Computed values

Calculations on hexagonal Mg₁₄SiSb in P6̄m2 with r2SCAN yield a Fermi-level density of states g(EF) in the presence of SOC of 0.37 per eV per atom.
Calculations on chalcopyrite NaPN₂ in I4̄2d with a model fitted to full electron-phonon transport (PBEsol, on bands fitted to HSE06's, with spin-orbit coupling) yield a peak directionally averaged thermoelectric power factor for electrons, predicted by a model fit to full matrix elements of 5.1 μW/(cm K²).
Calculations on Ca2HgAs2 in Cmc21 with r2SCAN+rVV10 shifted to the HSE06 gap yield a calculated onset–gap separation (E_onset − E_gap) of 0.23 eV, a threshold energy for direct absorption of 10 per micrometer of 1.95 eV, a direct optical absorption coefficient α at λ = 589 nm of 12 per μm and an ideal PCE at 0.5 μm absorber thickness (direct transitions only) of 25.4 %.
With HSE06, we obtain for triclinic C₁₁H₁₃N₅ in P1̄ a calculated bandgap energy of 5.24 eV.